PdNi [P3m1, trigonal] / DFT-r2SCAN / volume of the conventional unit cell 52.16 Å³ / number of atoms in the cell 4 / volume per atom 13.04 Å³
Zn<sub>3</sub>STe<sub>2</sub> [P3m1, trigonal] / Stillinger-Weber (force field) / cell volume V (6 atoms) 152.9 Å³